{"compound": "La3Pb", "space_group": "Pm-3m", "method": "DFT (PBE)", "total magnetic moment [μB/formula unit]": 0.00}
{"compound": "H8Si12C4O23F2", "space_group": "#1", "method": "r2SCAN meta-GGA", "total magnetic moment [μB per formula unit]": 0.00}